DFT results

- ThGeSe (I4/mmm, #139): r2SCAN meta-GGA 6d-projected local density of states at the Fermi level per eV per thorium atom 0.14, 5f-projected local density of states at the Fermi level per eV per thorium atom 0.11, 4s-projected local density of states at the Fermi level per eV per germanium atom 0.029, 4p-projected local density of states at the Fermi level per eV per germanium atom 0.17, 4p-projected local density of states at the Fermi level per eV per selenium atom 0.025
- caesium guanidinate (CH4CsN3) (Pnma, #62), CB electrons: r²SCAN with spin–orbit coupling largest ratio of power factor to scattering time at 300 K 31 ×10¹⁰ W/(m K² s), largest ratio of power factor to scattering time at 600 K 44 ×10¹⁰ W/(m K² s), largest ratio of power factor to scattering time at 900 K 49 ×10¹⁰ W/(m K² s)
- silver chromium iridium oxide AgCrIrO6 (P-31c, #163): r2SCAN meta-GGA calculated VBM–CBM gap 0.00 eV
- barium nickel sulfide BaNiS2 (Cmcm, #63): r2SCAN meta-GGA ratio of bulk to shear moduli (K/G) 1.96, longitudinal wave velocity 4.28 km s⁻¹, shear sound velocity 2.35 km s⁻¹, average speed of sound 2.62 km s⁻¹, amorphous limit of the lattice thermal conductivity 0.60 W/(m·K)
- LaAg6In6 (Immm): r2SCAN meta-GGA electric field gradient Vzz at La -2.73 ×10²¹ V/m², asymmetry parameter η of the La EFG tensor 0.36, La NQCC (absolute value) 13.6 MHz, highest La NQR frequency 2.87 MHz
- vanadium molybdenum phosphide VMoP2 (Imm2, #44): r2SCAN meta-GGA interband ε2 at 3 eV 13, interband ε2 at 5 eV 14
- CaMgGeO4 olivine: r²SCAN shifted to the HSE06 gap refractive index extrapolated to infinite wavelength 1.70, high-frequency dielectric constant 2.90, index of refraction n for 589 nm light 1.72, zero-frequency electronic birefringence Δn(0) 0.041, birefringence value (Δn) at λ = 589 nm 0.043, Abbe value 52
- Y5Ir2 intermetallic (C2/c, #15): r2SCAN meta-GGA plasma energy 1.81 eV, Fermi velocity vF (rms) 1.93 ×10⁵ m/s, ρλ 31.7 ×10⁻¹⁶ Ω m², lowest plasma frequency ωp 1.54 eV, Drude plasma energy (maximum over directions) 2.12 eV, figure of merit ρλ along the optimal transport axis 24.4 ×10⁻¹⁶ Ω m²
- calcium magnesium gold phosphide Ca3Mg2Au2P4 (P-3m1, #164), +2.4% shear strain between [0001] and [1-100]: PET-OMAD-S (machine-learned potential) total energy per atom referenced to zero strain 1.388 meV/atom, shearing stress (τ) 0.906 GPa
- LaYCu2Bi4 (P4mm): r²SCAN+rVV10 Cu–Bi nearest-neighbor distance 2.73 angstrom, Y–Cu nearest-neighbor distance 3.19 angstrom, NN Bi–Bi separation 3.20 angstrom, La–Bi nearest-neighbor distance 3.32 angstrom
- C22H28Cd2Cl2N4O6 (P-1, #2): r²SCAN+rVV10 calculated min. direct gap 3.89 eV
- Ag2SnSTe2 (P3m1, #156): DFT-LDA (remark: doubtful: it includes the strain energy of another functional's geometry) enthalpy of formation -0.13 eV per atom
- Fm-3m LiBr(110) on Pbam Ca2SnO4(101): r²SCAN+rVV10 work of separation W_sep 0.868 J/m^2, minimum interfacial distance 1.88 angstrom, interface dipole potential step ΔV 1.14 eV
- cesium lithium bismuth chloride Cs2LiBiCl6 (Fm-3m, #225): HSE06 hybrid DFT cell volume per atom 30.3 Å3/atom
- nickel cobalt sulfide NiCoS2 (P-4m2, #115): r²SCAN+rVV10 cell volume per atom 16.2 Å3/atom
- magnesium cobalt niobium oxide Mg30CoNbO32 (P4/mmm, #123): r²SCAN+U Co atomic magnetic moment μ(Co) 1.85 μB, Nb atomic magnetic moment μ(Nb) -0.96 μB
- strontium gallium nitride Sr3GaN3 (P6_3/m, #176), point defect Li_Sr: DD-RSH-CAM (0/−) defect level above the top of the valence band 0.91 eV, (0/−) defect level below the bottom of the conduction band 0.83 eV
- strontium lead uranium oxide SrPb2UO8 (Cmmm, #65): r²SCAN shifted to the HSE06 gap calculated onset energy in excess of the band gap Eg 0.06 eV, direct absorption onset at α = 10 μm⁻¹ 3.31 eV, direct absorption coefficient at 589 nm 0.00 per μm, ideal solar cell efficiency for a 0.5 μm thick absorber with direct absorption only 15.5 %
- HfBi intermetallic (Cmcm, #63): r2SCAN meta-GGA calculated VBM–CBM gap 0.00 eV
- hafnium vanadium oxide Hf3V4O16 (I-42d, #122): r²SCAN+U cell volume per atom 12.4 Å3/atom
- VWO4 (Cmmm): r²SCAN+DMFT at 600 K with no U on the anions (remark: as a metal, which may be false) ratio of DMFT to DFT optical spectral weight up to 0.5 eV 3 %, visible light transmittance of a 10 nm metal film (DMFT) 62 %, DMFT-calculated solar-weighted absorptance of the optically smooth metal 78 %, optical absorption coefficient α at λ = 633 nm (DMFT) 9.6 per μm, reflectivity at 633 nm (DMFT) 24 %, calculated paramagnetic bandgap Eg in the dynamical mean-field theory optics calculation 0.0 eV
- gallium selenide GaSe2 (P1, #1): r²SCAN and r²SCAN+rVV10 static εr 12.5
- zirconium titanium copper germanide ZrTiCu2Ge4 (P4mm, #99): r2SCAN meta-GGA electric field gradient Vzz at Zr 1.32 ×10²¹ V/m², asymmetry parameter η of the Zr EFG tensor 0.00, Zr NQCC (absolute value) 5.62 MHz, highest Zr NQR frequency 1.69 MHz, electric field gradient Vzz at Ti -1.34 ×10²¹ V/m², asymmetry parameter η of the Ti EFG tensor 0.00
- Si(100) contacted by Ti2Pd: r²SCAN with HSE06 band edges (remark: this method failed its lab check) Ec − EF at the interface 0.34 eV, EF − Ev at the interface 0.78 eV